KTi8O16 (P-1) by r2SCAN+U -> nearest neighbours (Ti–O) 1.91 Å, nearest neighbours (K–O) 2.99 Å
Nb3Sb on 6H-SiC(000-1) by DFT (r2SCAN) -> interface energy 1.87 J/m²